{"formula": "half-Heusler LiMgBi", "xc": "r2SCAN+rVV10", "constant-volume heat capacity at 50 K [J/(mol K)]": 22.5, "constant-volume heat capacity at 100 K [J/(mol K)]": 44.1, "constant-volume heat capacity at 200 K [J/(mol K)]": 63.6, "constant-volume heat capacity at 298 K [J/(mol K)]": 69.3, "constant-volume heat capacity at 600 K [J/(mol K)]": 73.5, "constant-volume heat capacity at 1000 K [J/(mol K)]": 74.4}
{"formula": "HgGeTe", "sg": "P3m1", "xc": "r2SCAN+rVV10", "constant-volume heat capacity at 50 K [J/(mol K)]": 47.7, "constant-volume heat capacity at 100 K [J/(mol K)]": 65.4, "constant-volume heat capacity at 200 K [J/(mol K)]": 72.3, "constant-volume heat capacity at 298 K [J/(mol K)]": 73.5, "constant-volume heat capacity at 600 K [J/(mol K)]": 74.4, "constant-volume heat capacity at 1000 K [J/(mol K)]": 74.7}
{"formula": "MnThSe3", "sg": "Cmcm", "xc": "r2SCAN meta-GGA", "constant-volume heat capacity at 50 K [J/(mol K)]": 52.0, "constant-volume heat capacity at 100 K [J/(mol K)]": 94.5, "constant-volume heat capacity at 200 K [J/(mol K)]": 115.5, "constant-volume heat capacity at 298 K [J/(mol K)]": 120.5, "constant-volume heat capacity at 600 K [J/(mol K)]": 123.5, "constant-volume heat capacity at 1000 K [J/(mol K)]": 124.5}
{"formula": "Ca3Si9B36C", "sg": "R3m", "xc": "r2SCAN meta-GGA", "constant-volume heat capacity at 50 K [J/(mol K)]": 20, "constant-volume heat capacity at 100 K [J/(mol K)]": 118, "constant-volume heat capacity at 200 K [J/(mol K)]": 392, "constant-volume heat capacity at 298 K [J/(mol K)]": 642, "constant-volume heat capacity at 600 K [J/(mol K)]": 1009, "constant-volume heat capacity at 1000 K [J/(mol K)]": 1137}
{"formula": "Tl2PdCl4", "sg": "P4/mmm", "xc": "r2SCAN+rVV10", "constant-volume heat capacity at 50 K [J/(mol K)]": 86.1, "constant-volume heat capacity at 100 K [J/(mol K)]": 127.4, "constant-volume heat capacity at 200 K [J/(mol K)]": 157.5, "constant-volume heat capacity at 298 K [J/(mol K)]": 166.6, "constant-volume heat capacity at 600 K [J/(mol K)]": 172.2, "constant-volume heat capacity at 1000 K [J/(mol K)]": 173.6}
{"formula": "Cu(IO3)(OH) (copper(II) hydroxide iodate)", "sg": "Pnma", "xc": "r2SCAN+rVV10", "constant-volume heat capacity at 50 K [J/(mol K)]": 23.8, "constant-volume heat capacity at 100 K [J/(mol K)]": 54.6, "constant-volume heat capacity at 200 K [J/(mol K)]": 95.9, "constant-volume heat capacity at 298 K [J/(mol K)]": 121.1, "constant-volume heat capacity at 600 K [J/(mol K)]": 150.5, "constant-volume heat capacity at 1000 K [J/(mol K)]": 161.7}
{"formula": "AgFeF5", "sg": "C2/c", "xc": "r2SCAN+U", "constant-volume heat capacity at 50 K [J/(mol K)]": 37.1, "constant-volume heat capacity at 100 K [J/(mol K)]": 81.2, "constant-volume heat capacity at 200 K [J/(mol K)]": 128.8, "constant-volume heat capacity at 298 K [J/(mol K)]": 149.1, "constant-volume heat capacity at 600 K [J/(mol K)]": 167.3, "constant-volume heat capacity at 1000 K [J/(mol K)]": 172.2}
{"formula": "B2 IrGa", "xc": "r2SCAN meta-GGA", "constant-volume heat capacity at 50 K [J/(mol K)]": 16.0, "constant-volume heat capacity at 100 K [J/(mol K)]": 34.2, "constant-volume heat capacity at 200 K [J/(mol K)]": 45.0, "constant-volume heat capacity at 298 K [J/(mol K)]": 47.6, "constant-volume heat capacity at 600 K [J/(mol K)]": 49.2, "constant-volume heat capacity at 1000 K [J/(mol K)]": 49.6}
{"formula": "4H-BaSrMn2O6", "xc": "r2SCAN+U", "constant-volume heat capacity at 50 K [J/(mol K)]": 33, "constant-volume heat capacity at 100 K [J/(mol K)]": 83, "constant-volume heat capacity at 200 K [J/(mol K)]": 156, "constant-volume heat capacity at 298 K [J/(mol K)]": 194, "constant-volume heat capacity at 600 K [J/(mol K)]": 233, "constant-volume heat capacity at 1000 K [J/(mol K)]": 243}
{"formula": "MgSn2O3", "sg": "Pnma", "xc": "r2SCAN meta-GGA", "constant-volume heat capacity at 50 K [J/(mol K)]": 26.4, "constant-volume heat capacity at 100 K [J/(mol K)]": 57.6, "constant-volume heat capacity at 200 K [J/(mol K)]": 102.0, "constant-volume heat capacity at 298 K [J/(mol K)]": 123.0, "constant-volume heat capacity at 600 K [J/(mol K)]": 142.2, "constant-volume heat capacity at 1000 K [J/(mol K)]": 147.0}
{"formula": "CuMnZrS4", "sg": "Imma", "xc": "r2SCAN meta-GGA", "constant-volume heat capacity at 50 K [J/(mol K)]": 42.0, "constant-volume heat capacity at 100 K [J/(mol K)]": 97.3, "constant-volume heat capacity at 200 K [J/(mol K)]": 145.6, "constant-volume heat capacity at 298 K [J/(mol K)]": 160.3, "constant-volume heat capacity at 600 K [J/(mol K)]": 170.8, "constant-volume heat capacity at 1000 K [J/(mol K)]": 172.9}
{"formula": "Sr2Zr7O16", "sg": "R-3", "xc": "r2SCAN meta-GGA", "constant-volume heat capacity at 50 K [J/(mol K)]": 55, "constant-volume heat capacity at 100 K [J/(mol K)]": 188, "constant-volume heat capacity at 200 K [J/(mol K)]": 382, "constant-volume heat capacity at 298 K [J/(mol K)]": 482, "constant-volume heat capacity at 600 K [J/(mol K)]": 580, "constant-volume heat capacity at 1000 K [J/(mol K)]": 608}
{"formula": "CaCuGeO4·H2O", "sg": "P2_1/c", "xc": "r2SCAN meta-GGA", "constant-volume heat capacity at 50 K [J/(mol K)]": 21, "constant-volume heat capacity at 100 K [J/(mol K)]": 67, "constant-volume heat capacity at 200 K [J/(mol K)]": 127, "constant-volume heat capacity at 298 K [J/(mol K)]": 161, "constant-volume heat capacity at 600 K [J/(mol K)]": 206, "constant-volume heat capacity at 1000 K [J/(mol K)]": 225}
{"formula": "Na2PtO3", "sg": "Fddd", "xc": "r2SCAN meta-GGA", "constant-volume heat capacity at 50 K [J/(mol K)]": 13.2, "constant-volume heat capacity at 100 K [J/(mol K)]": 45.0, "constant-volume heat capacity at 200 K [J/(mol K)]": 93.0, "constant-volume heat capacity at 298 K [J/(mol K)]": 117.6, "constant-volume heat capacity at 600 K [J/(mol K)]": 140.4, "constant-volume heat capacity at 1000 K [J/(mol K)]": 145.8}
{"formula": "Li2VO2(PO4)", "sg": "Pna2_1", "xc": "r2SCAN meta-GGA", "constant-volume heat capacity at 50 K [J/(mol K)]": 16, "constant-volume heat capacity at 100 K [J/(mol K)]": 60, "constant-volume heat capacity at 200 K [J/(mol K)]": 129, "constant-volume heat capacity at 298 K [J/(mol K)]": 168, "constant-volume heat capacity at 600 K [J/(mol K)]": 219, "constant-volume heat capacity at 1000 K [J/(mol K)]": 237}
{"formula": "BaMg5As4", "sg": "P-3m1", "xc": "r2SCAN meta-GGA", "constant-volume heat capacity at 50 K [J/(mol K)]": 70, "constant-volume heat capacity at 100 K [J/(mol K)]": 153, "constant-volume heat capacity at 200 K [J/(mol K)]": 215, "constant-volume heat capacity at 298 K [J/(mol K)]": 233, "constant-volume heat capacity at 600 K [J/(mol K)]": 245, "constant-volume heat capacity at 1000 K [J/(mol K)]": 248}